{"compound": "substitutional Se on the As site at the Ag(110)/GaAs(110) interface", "system": "2.2·10¹⁴ at./cm²", "method": "HSE", "remark": "a lone dopant may differ; an idealized interface; the same calculation in r2SCAN failed its lab check on Si and Ge", "dopant energy on the As sublattice deep inside GaAs, relative to the primary interface site [eV]": 1.26, "substitutional impurity energy on the arsenic site in the second atomic plane of GaAs, referenced to the principal interface site [eV]": 0.14, "energy with respect to the main interfacial site when replacing arsenic in the first atomic layer of GaAs [eV]": 0.00}